Calculated properties

rVV10 predicts that Co3AuAl4 [P3m1, trigonal] has a unit-cell volume of 113.3 Å³ and a number of formula units Z of 1.

HSE06 gives MgCd4S3Te2 [R3m, rhombohedral] a unit-cell volume (hexagonal axes) of 865.1 Å³ and a number of formula units Z of 3.

PBEsol gives SrMgZn2 [Amm2] a unit-cell volume of 193.0 Å³, a number of formula units Z of 2 and a volume per atom of 24.12 Å³.

HSEsol gives Ga4Al3P3Sb4 [R3m, rhombohedral] a unit-cell volume (hexagonal axes) of 1035 Å³ and a number of formula units Z of 3.

HSE06 gives Ti3NbAl4 [Pm] a unit-cell volume of 128.7 Å³ and a number of atoms in the cell of 8.

r2SCAN-L gives CaPd2PSb [I4mm, tetragonal] a unit-cell volume (Z = 2) of 198.9 Å³.

MACE-MPA-0 (machine-learned potential) gives La4FeCo3Sn4N4 [I-42m, tetragonal] a unit-cell volume of 576.9 Å³, a number of atoms in the cell of 32 and a volume per atom of 18.03 Å³.

HSE06 gives La2Ru3CoPb4 [P-4m2] a unit-cell volume of 230.4 Å³, a number of formula units Z of 1 and a volume per atom of 23.04 Å³.

r2SCAN predicts that Ag4TeO5 [I4/m, tetragonal] has a unit-cell volume of 274.9 Å³ and a number of atoms in the cell of 20.

PET-MAD-S 1.6 (machine-learned potential) gives Li2TaNbO6 [R3, rhombohedral] a unit-cell volume (hexagonal axes, 30 atoms) of 332.4 Å³.

r2SCAN gives zinc-blende GaSb [F-43m, cubic] a unit-cell volume of 230.5 Å³ and a number of atoms in the cell of 8.

r2SCAN+rVV10 gives CoSb2-type RhP2 a unit-cell volume of 180.1 Å³ and a number of atoms in the cell of 12.

PBE0 predicts that BiSeI [Pnma] has a unit-cell volume (Z = 4) of 435.0 Å³.

PBEsol gives HfVN2 [P-6m2, hexagonal] a unit-cell volume of 39.46 Å³ and a number of formula units Z of 1.

r2SCAN predicts that Ac2Pd6Si [R-3m] has a unit-cell volume (hexagonal axes) of 531.1 Å³ and a number of atoms in the cell of 27.

PBEsol gives Mg14CdSb [P-6m2, hexagonal] a unit-cell volume (Z = 1) of 355.0 Å³.